{"formula": "Na2GeS3", "sg": "P21/c, #14", "case": "holes", "xc": "HSE06 with spin–orbit coupling", "thermopower at 900 K for a doping level of 1e+18 cm⁻³ [μV/K]": 690, "thermopower at 900 K for a doping level of 1e+19 cm⁻³ [μV/K]": 492, "thermopower at 900 K for a doping level of 1e+20 cm⁻³ [μV/K]": 298, "thermopower at 900 K for a doping level of 1e+21 cm⁻³ [μV/K]": 130}